- C₃PTi₄ (space group P6₃/mmc): r2SCAN electric field gradient (EFG) Vzz at phosphorus nuclei -3.59 ×10²¹ V/m², P quadrupolar asymmetry parameter ηQ 0.00
- Mg₃N₄Pu (space group P2/c): r2SCAN computed Eg^dir 0.53 eV, computed Eg^SOC 0.47 eV
- GePdSc (space group P6̄m2): r2SCAN electronic density of states at the Fermi level N(EF) 0.44 per eV per atom
- C2H4N3O4PZn (space group Pca21): r²SCAN+rVV10 elastic modulus c44 15.8 GPa, elastic modulus c55 17.9 GPa, elastic modulus c66 5.9 GPa
- ordered GaSb₀.₇₅P₀.₂₅ (space group P4̄3m), uniaxially strained by -3% along [111]: r2SCAN lowest zone-center optical phonon frequency (negative if imaginary) 62.16 cm^-1
- ordered BeTe₀.₆Se₀.₄ (space group I4̄m2), hole transport: r²SCAN + spin-orbit coupling thermopower at 600 K for a doping level of 1e+18 cm⁻³ 515 uV/K, thermopower at 600 K for a doping level of 1e+19 cm⁻³ 324 uV/K, thermopower at 600 K for a doping level of 1e+20 cm⁻³ 169 uV/K, thermopower at 600 K for a doping level of 1e+21 cm⁻³ 66 uV/K
- Cs₃F₆V (space group R3̄m): HSE06 computed band-gap energy 3.73 eV
- (011̄2)-oriented F₆LiSb surface (space group R3̄), F termination above 2 F: r2SCAN γ_surf 0.16 J/m2
- Mg2Rh12P7 (space group P-6): r2SCAN optical dielectric constant (real part, 633 nm) 6.2, imaginary part of the dielectric function at 633 nm 21
- Cd₅MnPt₆ (space group Immm): HSE06 enthalpy of formation -0.53 eV/atom
- CuPSn (space group P3̄m1): r²SCAN+rVV10 ρ 6.35 g/cm³, E_hull (compound itself excluded from the hull) 69 meV per atom, cohesive energy of the solid 3.74 eV/atom, density of states at the Fermi energy 0.39 per eV per atom
- BaAg2VS4 (space group I222): BLYP net magnetic moment μ 0.13 μB/atom
- Al₅Fe₆Mn, (010) slab, thickness ≈ 12 Å, indexed as {110} in the underlying cubic cell, Sn substituted for the outermost Al: PBEsol work function φ 4.15 eV
- ordered Zr₀.₅Ti₀.₅O₂ (space group P2/c), nitrogen atom occupying an oxygen lattice site (N(O)), at (0.26, 0.44, 0.99), Wyckoff 4g, synthesis conditions most conducive to this defect: r²SCAN with HSE06 band edges (remark: further charges may be stable) formation energy at the VBM for charge state +3 -3.18 eV, formation energy at the VBM for charge state +2 -1.11 eV, formation energy at the VBM for charge state +1 0.81 eV, formation energy at the VBM for charge state 0 2.80 eV, formation energy at the VBM for charge state -1 4.36 eV
- RbKBaSrBr6 (space group R3), on the lattice of RbKBaSrI6: WC computed band-gap energy 4.20 eV
- Zr3Ti (space group P63/mmc): r2SCAN Bader partial charge averaged over Zr sites -0.04 e, Bader partial charge averaged over Ti sites 0.12 e
- AlCa₃N₃ (space group P2₁/c), conduction-band electrons: HSE06 + spin-orbit coupling peak relaxation-time-normalized power factor at 300 K with S at least 100 μV K⁻¹ in absolute value 2.9 ×10¹⁰ W/(m K² s), peak relaxation-time-normalized power factor at 600 K with S at least 100 μV K⁻¹ in absolute value 7.9 ×10¹⁰ W/(m K² s), peak relaxation-time-normalized power factor at 900 K with S at least 100 μV K⁻¹ in absolute value 20 ×10¹⁰ W/(m K² s)
- CaCo₇F₁₆ (space group I422): r²SCAN+U cell volume per atom 10.8 Å3/atom
- Mg3ZrO5 (space group C2/m), no spin: r2SCAN enthalpy of formation -3.10 eV/atom
- CuPd₃ (space group P6₃/mmc): EAM (force field) Hill-averaged shear modulus GH 47.67 GPa, VRH-averaged elastic modulus E 131.1 GPa, elastic stiffness c11 256.9 GPa, elastic stiffness c12 156.4 GPa, elastic stiffness c13 119.8 GPa, elastic stiffness c33 266.2 GPa
- Br₄CaMn (space group C2/m): r²SCAN+U+rVV10 electric field gradient (EFG) Vzz at calcium nuclei 0.86 ×10²¹ V/m², Ca quadrupolar asymmetry parameter ηQ 0.78, magnitude of the Ca quadrupole coupling constant 0.848 MHz, highest-frequency Ca NQR line 0.170 MHz, electric field gradient (EFG) Vzz at manganese nuclei 1.01 ×10²¹ V/m², Mn quadrupolar asymmetry parameter ηQ 0.59
- TiMn (space group Pm-3m): r2SCAN shear modulus of elasticity 55 GPa, Young's modulus E 136 GPa
- Al₂Sc₁₃ (space group P1̄): r2SCAN avg. Bader vol. (Sc) 20.7 Å^3, avg. Bader vol. (Al) 39.3 Å^3
- CaS₆Sr₅ (space group C2/m): r²SCAN+rVV10 per-axis rms displacement of Sr atoms from equilibrium at 0 K 0.042 angstrom, per-axis rms displacement of Ca atoms from equilibrium at 0 K 0.052 angstrom, per-axis rms displacement of S atoms from equilibrium at 0 K 0.053 angstrom
- Mn₂RuTe₆ (space group P3̄1m): HSE06 computed band-gap energy 0.00 eV
- Sc2AuAl2 (space group P4/mbm): r2SCAN NN Al–Al separation 2.57 angstrom, Au–Al nearest-neighbor distance 2.57 angstrom, Sc–Al nearest-neighbor distance 2.85 angstrom
- AgGa₂Pt₃ (space group P4/mmm): r2SCAN average interband contribution to Im(ε) in the 800–2500 nm range 21
- β-RbMnCl₃·2H₂O: r²SCAN+U (remark: has imaginary modes) most imaginary phonon frequency -20 cm^-1, ω_max 3658 cm^-1, maximum ωLO(Γ) 3658 cm^-1
- LaPRu₂ (space group Cmcm): r2SCAN ρλ along the worst axis 63.1 ×10⁻¹⁶ Ω m²
- AgPt₂Se₄ (space group P2/m): r2SCAN computed smallest direct gap including spin–orbit coupling (SOC) 0.60 eV
- luzonite-type In₀.₂₅Ga₀.₇₅N, hole transport: HSE06 + spin-orbit coupling maximum PF/τ at 300 K 24 ×10¹⁰ W/(m K² s), maximum PF/τ at 600 K 64 ×10¹⁰ W/(m K² s), maximum PF/τ at 900 K 100 ×10¹⁰ W/(m K² s)
- Ru3Zn (space group I4/mmm): r²SCAN+SOC density of electronic states g(E) within roughly 0.2 eV on either side of the Fermi level 1.039 states/eV per atom, mean Fermi velocity ⟨vF⟩ 3.921 10⁵ m/s